Calculated properties

## KIF6 (potassium hexafluoroiodate) (R-3)
HSE06 results
calculated band gap: 5.1 eV

## Rb3Ac2USe6 (C2/m)
r2SCAN+rVV10 results
effective density of valence states at 300 K: 1.4e+21 per cm³
distance to the next valence band of its spin: 0.00 eV
distance to the valence top of the other spin: 2.24 eV